Task: estimate the HSE06 hybrid DFT result for Sr2ZrIrO6 (space group #12) (at 6 GPa).
Answer: highest spin moment of any atom 0.574 μB

Task: estimate the r²SCAN+rVV10 with HSE06 band edges result for S-site Br in 1T-PtS2 (at the allowed chemical potentials that minimize its formation energy).
Answer: ΔEf(q = +1) with the Fermi energy at the VBM 1.18 eV and ΔEf(q = -1) with the Fermi energy at the VBM 3.10 eV

Q: What does r2SCAN meta-GGA give for Cu2MgSiSe4 (space group #121) (temperature: 600 K)?
A: The 100 × F_cubic/F_harmonic at classical thermal displacements is 29, the percent 4-phonon contribution to τ⁻¹ of heat-carrying phonons is 27 and the percent of lattice heat conduction due to interband phonon tunneling is 8.

Q: What does r²SCAN + spin-orbit coupling give for holes in BaZnF4 (space group Cmc21)?
A: The 300 K Seebeck coefficient when doped to 1e+18 carriers per cubic centimeter is 822 uV/K, the 300 K Seebeck coefficient when doped to 1e+19 carriers per cubic centimeter is 624 uV/K, the 300 K Seebeck coefficient when doped to 1e+20 carriers per cubic centimeter is 426 uV/K and the 300 K Seebeck coefficient when doped to 1e+21 carriers per cubic centimeter is 227 uV/K.

Task: estimate the vdW-DF2 result for YAu4Ag2 (space group #139) (+2% biaxial strain in (001), no Poisson relaxation).
Answer: electronic density of states near the Fermi level (within about 0.2 eV) 0.489 states/eV per atom

Q: What does r2SCAN meta-GGA give for AuZn5Ga2 (space group #8)?
A: The real dielectric function ε1(633 nm) is -13 and the imaginary relative permittivity (2nk) at 633 nm is 26.

Task: estimate the r²SCAN+U result for Fe2(HPO3)F2 (space group #62).
Answer: occupation n_2p per O atom 5.1, normalized first moment of the occupied O 2p projected density of states about the VBM -4.76 eV, occupation n_2p per F atom 5.7 and normalized first moment of the occupied F 2p projected density of states about the VBM -5.54 eV

Task: estimate the rev-vdW-DF2 result for AsN9 (space group #148).
Answer: computed direct band gap 3.276 eV

Q: What does HSE06 hybrid DFT give for Ba2Zr7O16 (space group #148)?
A: The computed direct band gap is 5.66 eV and the computed E_gap with SO coupling is 5.43 eV.

Task: estimate the r²SCAN+rVV10 with HSE06 band edges result for SrF2(110) covered by RuAl(110).
Answer: n-type barrier height 3.40 eV

Task: estimate the r2SCAN meta-GGA result for PbAlAtO6 (space group #149).
Answer: heat of formation -1.27 eV per atom

Task: estimate the r2SCAN meta-GGA result for LiHgPS4 (space group #82).
Answer: mean atoms-in-molecules (AIM) charge on Li 0.89 e, mean atoms-in-molecules (AIM) charge on Hg 0.64 e, mean atoms-in-molecules (AIM) charge on P 1.61 e and mean atoms-in-molecules (AIM) charge on S -0.78 e